DFT-PBEsol gives IrO2 (P42/mnm) a cell volume V of 63.65 Å³ and a number of formula units Z of 2.

hybrid DFT (HSE06) predicts that C1 Cs2 N2 (C2/m, no. 12) has a cell volume V (Z = 2) of 246.6 Å³ and a volume per atom of 24.66 Å³.

PET-OMat-S (machine-learned potential) predicts that HfV₃O₈ (hafnium vanadium oxide) (Pmmm, no. 47) has a cell volume V (12 atoms) of 131.5 Å³.

DFT-PBEsol gives Co₃CuNi₄ intermetallic (P2/m, no. 10) a cell volume V (8 atoms) of 84.05 Å³.